Calculated properties

Q: What does r2SCAN with HSE06 band edges give for Er3Si5 on Si(110), with segregated Mg (remark: this method failed its lab check; 4f levels left out)?
A: The n-type barrier height is 0.52 eV and the p-type barrier height is 0.60 eV.

Task: estimate the r2SCAN with hybrid band edges result for a film of Sc0.9Nd0.1O1.5 on GaN (remark: a learned potential made the glass; this method failed a lab check: barrier for electrons; 4f levels left out).
Answer: conduction band offset (insulator minus the semiconductor) 1.822 eV

Q: What does r2SCAN with HSE06 band edges give for Pt on GaAs(001) (remark: this method failed a lab check: a barrier's change between two contacts on one III–V crystal; this method failed a lab check: a barrier's change between two nitrides or other such compounds on Si or Ge)?
A: The n-type barrier height is 0.86 eV and the p-type barrier height is 0.37 eV.
In experiments on Pt on GaAs, the Schottky barrier for electrons is 0.86 eV (300 K) and the Schottky barrier for holes is 0.48 eV (300 K, p-type).

Task: estimate the r2SCAN+rVV10 with HSE06 band edges result for monolayer SnSe on ZrN(100) (remark: the sheet didn't stay whole; this method failed a lab check: a barrier's change between two contacts, against spectra).
Answer: n-type barrier height 0.234 eV and p-type barrier height 1.31 eV

Task: estimate the r2SCAN+rVV10 with HSE06 band edges result for the 1L-HfS2/Pt(111) interface (remark: the sheet didn't stay whole; this method failed a lab check: a barrier's change between two contacts, against spectra).
Answer: n-type barrier height 0.911 eV and p-type barrier height 1.14 eV

Q: What does r2SCAN with HSE06 band edges give for the IrTe2/β-Ga2O3(100) interface (remark: this method failed its lab check)?
A: The n-type barrier height is 1.39 eV and the p-type barrier height is 2.79 eV.

Task: estimate the r2SCAN with hybrid band edges result for a film of Y0.8In0.2O1.5 on 4H-SiC (remark: a learned potential made the glass; this method failed a lab check: barrier for electrons).
Answer: conduction band offset (insulator minus the semiconductor) -0.607 eV

Task: estimate the r2SCAN+rVV10 with HSE06 band edges result for WN(10-10) [P-6m2] deposited on GeO2(100) [P42/mnm] (remark: this method failed a lab check: a barrier's change between two metals on one substrate).
Answer: n-type barrier height 0.0322 eV and p-type barrier height 3.72 eV